DFT results

[DFT-HSE06] Fe6ZnSi [P4/mmm]: lowest optical phonon at the zone centre (negative if imaginary) = 53.62 cm⁻¹
[PET-OMat-S (machine-learned potential)] GaAl6As7 [R3m]: lowest optical phonon at the zone centre (negative if imaginary) = 37.96 cm⁻¹, mean lattice thermal conductivity at 300 K = 40.57 W/(m K), lattice thermal conductivity across the c axis at 300 K = 44.96 W/(m K), lattice thermal conductivity along the c axis at 300 K = 31.79 W/(m K), mean lattice thermal conductivity at 300 K with a single isotope of each element = 40.78 W/(m K)
[PET-OMAD-S (machine-learned potential)] Sc2In3AlN6 [Cmmm]: lowest optical phonon at the zone centre (negative if imaginary) = -189.2 cm⁻¹
[rVV10] OF2 [I41/amd], at 1 GPa: lowest optical phonon at the zone centre (negative if imaginary) = 28.53 cm⁻¹
[DFT-PBEsol] Nb2Mo4IrPt [Pm]: lowest optical phonon at the zone centre (negative if imaginary) = 73.68 cm⁻¹
[DFT-r2SCAN] LaCdSi2 [P-3m1]: lowest optical phonon at the zone centre (negative if imaginary) = 48.16 cm⁻¹
[DFT-PBEsol] Cu2ZnPbO4 [C2/m]: lowest optical phonon at the zone centre (negative if imaginary) = 71.48 cm⁻¹
[DFT-PBEsol] CaPtN [P4_2/mmc], (110) in-plane biaxial strain of +4.5%: lowest optical phonon at the zone centre (negative if imaginary) = 49.88 cm⁻¹
[DFT-PBEsol] ordered GaP0.25Sb0.75 [Cm]: lowest optical phonon at the zone centre (negative if imaginary) = 36.78 cm⁻¹
[GAM] strontium metatantalate (SrTa2O6) [P4/mmm]: lowest optical phonon at the zone centre (negative if imaginary) = -136.8 cm⁻¹, mean electronic relative permittivity = 5.199, long-wavelength refractive index (mean over directions) = 2.280, birefringence (extraordinary less ordinary index) = -0.021
[DFT-PBEsol] ZrTi2InC [P4/mmm]: lowest optical phonon at the zone centre (negative if imaginary) = 123.5 cm⁻¹
[DFT-PBEsol] LaScIn [P4/nmm]: lowest optical phonon at the zone centre (negative if imaginary) = 62.49 cm⁻¹